BaNi2Ge [R-3m] / DFT-r2SCAN / spectral width of the hyperbolic regime: 0.79 eV / interband ε2 averaged over 800–2500 nm: 11
Ca1 Ga2 Mg2 Zn2 [R-3m, #166] / DFT-r2SCAN / spectral width of the hyperbolic regime: 0.00 eV / interband ε2 averaged over 800–2500 nm: 19
As2 Pb1 Sn2 [R-3m, #166] / r2SCAN+rVV10 / spectral width of the hyperbolic regime: 0.00 eV / interband ε2 averaged over 800–2500 nm: 44
Lu1 Ni1 [Pnma, #62] / DFT-r2SCAN / spectral width of the hyperbolic regime: 0.00 eV / interband ε2 averaged over 800–2500 nm: 41
In3 Mg1 Ni1 [P21/m, #11] / DFT-r2SCAN / spectral width of the hyperbolic regime: 0.00 eV / interband ε2 averaged over 800–2500 nm: 53
Ga2 La1 Mg1 Pd4 [R-3m, #166] / DFT-r2SCAN / spectral width of the hyperbolic regime: 0.00 eV / interband ε2 averaged over 800–2500 nm: 43
Sr2MgAg3Zn4 [P-4m2] / DFT-r2SCAN / spectral width of the hyperbolic regime: 0.00 eV / interband ε2 averaged over 800–2500 nm: 38
Au1 Ga4 Pt3 Y2 [P-4m2, #115] / DFT-r2SCAN / spectral width of the hyperbolic regime: 0.00 eV / interband ε2 averaged over 800–2500 nm: 43
Bi1 Ga3 La2 Pd4 [P-4m2, #115] / DFT-r2SCAN / spectral width of the hyperbolic regime: 0.00 eV / interband ε2 averaged over 800–2500 nm: 44
Mo5 Nb6 Pd1 [Immm, #71] / DFT-r2SCAN / spectral width of the hyperbolic regime: 0.00 eV / interband ε2 averaged over 800–2500 nm: 71
Al1 Ga6 Zn1 [Amm2, #38] / DFT-r2SCAN / spectral width of the hyperbolic regime: 0.00 eV / interband ε2 averaged over 800–2500 nm: 63
Al4 Ga1 Zn7 [P-3m1, #164] / DFT-r2SCAN / spectral width of the hyperbolic regime: 0.00 eV / interband ε2 averaged over 800–2500 nm: 67